Simulation summary

compound; space group; case; method; result
Cr2WF8; P-1; -; r²SCAN+U; bulk elastic modulus 67 GPa
Cs2Al2As2S; C2/m; at 6 GPa; PBEsol; cell volume per atom 24.7 Å³/atom